r²SCAN run on Cs3RbTe2 in Pmc21 finished: net moment = 0.00 μB/formula unit
r²SCAN+rVV10 run on SrMnZnP in P4/nmm, tetragonal finished: total magnetic moment = 0.00 μB per formula unit
r²SCAN run on Ca5La in P4/mmm finished: magnetic moment per formula unit = 1.66 μB
WC run on IrCoAl2 in P4/mmm, tetragonal finished: net magnetic moment = 0.21 μB/formula unit
r²SCAN+U run on TaVO4 in I4_1md, tetragonal finished: total spin moment = 2.00 μB per formula unit
r²SCAN run on Al4GeAs4O18 in Cmm2, orthorhombic finished: magnetic moment = 0.00 μB/formula unit
OFR2 run on Mn2Cu9Sb in P4/mmm, tetragonal (remark: another spin order may be lower) finished: net magnetic moment per f.u. = 8.5 μ_B
r²SCAN+U run on V4O9(OH) in Aem2, orthorhombic finished: net magnetic moment = 0.00 μB per formula unit
GGA-PBEsol run on FeCo4In5 in P4/mmm, tetragonal (remark: other calculations of this phase find no net moment) finished: magnetic moment = 3.28 μB per formula unit
r²SCAN run on LiCaCrN3 in Cc, monoclinic finished: total spin moment = 0.00 μB/formula unit
r²SCAN+rVV10 run on Rb2PuI6 in P-1, triclinic finished: net magnetic moment = 0.00 μB/formula unit
r²SCAN run on CaBiRuO6 in P-31c finished: total magnetic moment = 0.00 μB/formula unit
r²SCAN+rVV10 run on RbCd4As3 in R-3m, rhombohedral finished: total magnetic moment = 0.00 μB/formula unit
HSEsol run on Heusler Co2FeGe finished: total spin moment = 6.0 μB per formula unit
r²SCAN run on FeNi2P2 in C2/m, monoclinic finished: magnetic moment = 0.00 μB/formula unit
GGA-PBE run on CaFeOs2C4 in Cmcm, orthorhombic finished: total spin moment = 0.00 μB per formula unit
r²SCAN+U run on spinel manganese cobaltite finished: total spin moment = 0.00 μB per formula unit
r²SCAN+rVV10 run on InGa3Sb4 in C2, monoclinic finished: total magnetic moment per formula unit = 0.00 μB
r²SCAN+U run on Sr4CaFe5O15 in P4/m, tetragonal finished: magnetic moment per formula unit = 20.0 μB
vdW-DF3-opt2 run on Ge2SbTe2 in R3m, rhombohedral finished: magnetic moment per formula unit = 0.00 μB
vdW-DF-cx run on barium hydride fluoride in F-43m, cubic finished: net magnetic moment = 0.00 μB/formula unit
r²SCAN+rVV10 run on Mg22SnTe24 in P-42m, tetragonal finished: magnetic moment per formula unit = 0.00 μB
WC run on NiCo5Pd2 in P3m1, trigonal (remark: another spin order may be lower) finished: net moment = 9.17 μB/formula unit
r²SCAN run on Zn10Sn3O13 in P-3m1, trigonal finished: total spin moment = 0.00 μB per formula unit